Simulation summary

Formula, Symmetry, Functional, Result
Pd7In, I4/mmm, DFT (PBEsol), cell volume V 241.0 Å³; number of formula units Z 2; volume per atom 15.06 Å³
Pb4MgS5, R-3m, MACE-MPA-0 (machine-learned potential), cell volume V (hexagonal axes) 758.3 Å³; number of atoms in the cell 30; volume per atom 25.28 Å³
Nd2Cu2Hg, Cmmm, r2SCAN meta-GGA, cell volume V 226.4 Å³; number of atoms in the cell 10
W7PoO24, P1, HSE06 hybrid DFT, cell volume V 436.5 Å³; number of atoms in the cell 32